First-principles data

Within HSE06, the Bi_Ta defect in Ta2O5 glass (remark: this method failed its lab check; a learned potential made the glass; the carrier often lies away from the defect) is found to have a standard deviation over sites of the transition level above valence band (+1/0) of 0.65 eV, a standard deviation over sites of the transition level above valence band (+1/-1) of 0.38 eV and a standard deviation over sites of the transition level above valence band (+1/-2) of 0.30 eV.
tetragonal Sc2Co (space group I4/mcm) was studied in r2SCAN, where its field gradient Vzz (Sc) equals -4.22 ×10²¹ V/m², its field gradient's asymmetry (Sc) equals 0.86, its quadrupole coupling size (Sc) equals 22.4 MHz, its highest NQR line (Sc) equals 4.43 MHz, its field gradient Vzz (Co) equals -5.40 ×10²¹ V/m² and its field gradient's asymmetry (Co) equals 0.00.
tetragonal Ta2Nb2GeSi (space group P4mm) was studied in PBEsol, where its lowest optical phonon at the zone centre (negative if imaginary) equals 77.59 cm⁻¹.
Within r2SCAN+rVV10, a film of Li (100) on YP (100) is found to have a work of separation of 1.08 J/m², a shortest distance across of 2.33 Å and a contact potential of -1.03 eV.
Within TASK, the tetragonal KCaAs(100) surface (space group P4/nmm) (10.1 Å thin film) is found to have a surface electron affinity of 0.39 eV.
monoclinic W4Pd5Pt3 (space group C2) was studied in SOGGA, where its density of states within about 0.4 eV of the Fermi level equals 0.523 states/eV per atom.
tetragonal Hf3TaRh2 (space group P4/mmm) was studied in r2SCAN, where its reflectance (450 nm) equals 42 %, its reflectance (550 nm) equals 52 %, its reflectance (633 nm) equals 64 % and its reflectance (650 nm) equals 66 %.
Within r2SCAN, tetragonal Ca2AgIn8 (space group P4/mmm) (remark: metallic, and in good metals electrons carry most of the heat) is found to have a bulk over shear modulus of 2.31, a longitudinal sound speed of 3.30 km/s, a transverse sound speed of 1.73 km/s, a mean sound speed of 1.93 km/s, a Debye temperature of 196 K and a minimum lattice thermal conductivity of 0.44 W/(m K).